Crystal & Space group & Theory & Remark & Result \\
\hline
NaSrWReO8 & #82 & HSE & - & magnetic moment per formula unit 0.00 μB \\
Cu2US4 & #74 & r²SCAN & - & net magnetic moment 0.00 μB per formula unit \\
TlYTeSe & R3m & r2SCAN+rVV10 & - & magnetic moment 0.00 μB per formula unit \\
Ta3SiTe6 & #7 & r2SCAN+rVV10 & - & net magnetic moment 0.00 μB/formula unit \\
alluaudite-type AgNi3(HPO4)2(PO4) & - & r2SCAN+U & - & total spin moment 2.00 μB/formula unit \\
Li4TeO4 & #12 & r²SCAN & - & net moment per formula unit 0.00 μB \\
Dy2Pt2O7 & #4 & r²SCAN & 4f moments left out & total magnetic moment per formula unit 0.00 μB \\
YPt2In & #225 & r²SCAN & - & net moment per formula unit 0.00 μB \\
LaFe4Sb12 & Im-3 & r2SCAN+D3 & in its own antiferromagnetic order & magnetic moment per formula unit 0.00 μB \\
Mg19GeSe6S14 & #87 & r2SCAN+rVV10 & - & total magnetic moment 0.00 μB per formula unit \\
ScHf2N & Cmmm & r²SCAN & - & net magnetic moment 0.00 μB/formula unit \\
1T-vanadium(IV) selenide & - & r²SCAN & the magnetic order is undecided & magnetic moment per formula unit 1.08 μB \\